Computed values

When MgMnF6 [P312] is calculated with mTASK (remark: doubtful), the electron band mass is 3.86 m_0.
When C9H7CrNO3 [P-1, triclinic] is calculated with r²SCAN+rVV10, the electron band mass is 7.60 m_0.
When C6H10N20O6 [P-1] is calculated with r²SCAN+rVV10, the electron band mass is 19.00 m_0.
When C3H5KO4 [P21/c, monoclinic] is calculated with r²SCAN+rVV10, the electron band mass is 4.90 m_0.
We ran DFT-r2SCAN on PbGeO4 [Pnc2] and found that its electron band mass is 0.15 m_0.
When Cl8FrTl3 [P-3m1, trigonal] is calculated with r²SCAN+rVV10, the electron band mass is 0.54 m_0.
We ran DFT-r2SCAN on BiF6K [P42/mcm, tetragonal] and found that its electron band mass is 1.50 m_0.
We ran TASK on BaGeO6Os [P312, trigonal] (remark: doubtful: the gap is so narrow that the bands may be inverted) and found that its electron band mass is 2.60 m_0.
We ran r²SCAN+rVV10 on CdGdRbS3 [Cmcm, orthorhombic] and found that its electron band mass is 19.00 m_0.
We ran DFT-r2SCAN on K2Mg(SO4)2·6H2O [P21/c] and found that its electron band mass is 0.54 m_0.
When BrCl3Cs2I2Sn [Fmm2, orthorhombic] is calculated with DFT-PBEsol, the electron band mass is 0.35 m_0.
When C13H14BrNO2S2 [P-1, triclinic] is calculated with r²SCAN+rVV10, the electron band mass is 3.80 m_0.
When BaF5Mn [P212121, orthorhombic] is calculated with r²SCAN+U, the electron band mass is 46.00 m_0.
When Ga3InP3Sb [Amm2, orthorhombic] is calculated with DFT-r2SCAN, the electron band mass is 0.10 m_0.
When Cd2Sn2S3Se [Cm] is calculated with DFT-HSE06, the electron band mass is 0.44 m_0.
When α-HC(NH2)2SnI3 [Amm2] is calculated with DFT-r2SCAN, the electron band mass is 0.26 m_0.
We ran SCAN on Sr2ScAuO6 [Fm-3m] (at 9 GPa) (remark: doubtful) and found that its electron band mass is 0.50 m_0.
We ran r²SCAN+U on ZnIn2CrF6 [I4/mmm] and found that its electron band mass is 0.45 m_0.
When BaCr2Se4 [Pmmn, orthorhombic] is calculated with r²SCAN+rVV10, the electron band mass is 1.70 m_0.
We ran r²SCAN+U on MoO4Zr [I41/amd, tetragonal] and found that its electron band mass is 1.10 m_0.
We ran DFT-r2SCAN on H8LaN4Na [Cc, monoclinic] and found that its electron band mass is 0.50 m_0.
We ran DFT-r2SCAN on NaLa2IrO6 [P21/c] and found that its electron band mass is 13.00 m_0.
We ran DFT-r2SCAN on AgBaF6Ga [P312, trigonal] and found that its electron band mass is 0.59 m_0.
We ran MGGAC on CaN2Si [P4/nmm, tetragonal] and found that its electron band mass is 0.47 m_0.